Simulation summary

monoclinic Na2ScBiSe2S2 (space group P2/m) / vdW-DF-cx / conventional cell volume (Z = 1) 186.9 Å³
tetragonal La2RhGa4Sn2 (space group I4/mmm) / r²SCAN / unit cell volume 394.9 Å³ / number of atoms in the cell 18
monoclinic Cs2CaZn2S4 (space group C2/m) / Hartree-Fock+SOC / unit-cell volume (Z = 2) 547.6 Å³
Tm2Cu(SO4)2(TeO3)2 (space group P-1) / r²SCAN+U / cell volume (21 atoms) 273.2 Å³
hexagonal Pt2Cu3 (space group P63/mmc) / PET-OMat-S (machine-learned potential) / cell volume V (Z = 2) 161.3 Å³
tetragonal PdF2 / r²SCAN / cell volume V (Z = 2) 84.24 Å³
Li2CaGeSe4 (space group I-42m) / HSE06+D3 / unit cell volume 344.3 Å³ / number of formula units Z 2
tetragonal ordered In0.25Ga0.5Al0.25P (space group I-4) / HSE06 / unit-cell volume (16 atoms) 344.8 Å³ / volume per atom 21.55 Å³
cubic LiNi7O8 (space group Fm-3m) / r²SCAN / unit-cell volume (Z = 4) 566.4 Å³
trigonal MgGeN2 (space group P3m1) / WC / volume of the conventional unit cell 48.13 Å³ / number of atoms in the cell 4 / volume per atom 12.03 Å³
C6H13ClN2 (space group Cmc21) / r²SCAN+D3(BJ) / cell volume (88 atoms) 707.5 Å³
rhombohedral V3Mo3RhGa (space group R3) / PET-OMat-S (machine-learned potential) / unit cell volume (hexagonal axes, Z = 3) 348.2 Å³
MnVO3F3 (space group R3) / r²SCAN+U / conventional cell volume (hexagonal axes, Z = 3) 264.0 Å³
tetragonal Ba2Sr4TiO8 (space group I4/mmm) / HSE06 / unit cell volume (Z = 2) 538.7 Å³
tetragonal Zr3SiO8 (space group I-42m) / r²SCAN / unit-cell volume 257.8 Å³ / number of formula units Z 2 / volume per atom 10.74 Å³
tetragonal SrInAlTe4 (space group P4/nbm) / r²SCAN+rVV10 / unit cell volume 487.1 Å³ / number of atoms in the cell 14
tetragonal Sr2RuSnO6 (space group I4/m) / RPBE / unit cell volume (Z = 2) 272.0 Å³ / volume per atom 13.60 Å³
TiVO4 (space group Pmc21) / MACE-MPA-0 (machine-learned potential) / conventional cell volume 202.2 Å³ / number of atoms in the cell 12
orthorhombic MgAl2SiN4 (space group Pmn21) / r²SCAN / unit cell volume (Z = 2) 168.0 Å³
α-NaVO3 (space group C2/c) / r²SCAN+D3(BJ) / cell volume 538.3 Å³ / number of formula units Z 8
Tm3NiRhIn4 (space group P-6) / r²SCAN+rVV10 / unit cell volume (Z = 1) 188.8 Å³ / volume per atom 20.98 Å³
cubic perovskite NaNbO3 / PET-OMat-S (machine-learned potential) / unit cell volume 64.37 Å³ / number of formula units Z 1
rhombohedral Al7AsSb6 (space group R3m) / PBEsol / conventional cell volume (hexagonal axes, Z = 3) 1186 Å³ / volume per atom 28.25 Å³
orthorhombic NbCoAs (space group Pnma) / PET-MAD-S 1.6 (machine-learned potential) / cell volume 165.6 Å³ / number of atoms in the cell 12